| Formula | Space group | Method | Result |
|---|---|---|---|
| hexagonal barium sulfide (BaS) | P6_3/mmc, hexagonal | r2SCAN+rVV10 | in-plane (ab) hole effective mass 1.7 m_0; hole mass parallel to the c-axis 0.26 m_0 |
| orthorhombic ordered In0.2Al0.8Sb | Imm2, orthorhombic | r2SCAN+rVV10 | hole effective mass along a 0.14 m_0; hole mass parallel to the c-axis 0.48 m_0; effective hole mass parallel to b 6.5 m_0 |
| monoclinic Mg3Zr2TiN6 | C2/m, monoclinic | r2SCAN | hole effective mass at 25° from [101] 0.49 m_0; effective hole mass parallel to b 0.64 m_0; hole effective mass at 17° from [10−1] 1.4 m_0 |
| MgCdSeS | P3m1 | r2SCAN+rVV10 | in-plane (ab) hole effective mass 0.70 m_0; hole mass parallel to the c-axis 6.5 m_0 |
| KHg2CoO4 | I222 | r2SCAN+U | hole effective mass along a 0.64 m_0; effective hole mass parallel to b 1.8 m_0; hole mass parallel to the c-axis 4.7 m_0 |
| triclinic Ag5CdCl12 | P-1, triclinic | r2SCAN+rVV10 | hole effective mass at 4° from [1−10] 7.2 m_0; hole effective mass at 12° from [111] 22 m_0 |
| orthorhombic CsSrGaSe3 | Cmcm, orthorhombic | r2SCAN+rVV10 | hole effective mass along a 0.39 m_0; effective hole mass parallel to b 5.0 m_0; hole mass parallel to the c-axis 29 m_0 |
| ScTaO4 | Pnc2 | r2SCAN | hole mass parallel to the c-axis 2.4 m_0; effective hole mass parallel to b 8.2 m_0; hole effective mass along a 13 m_0 |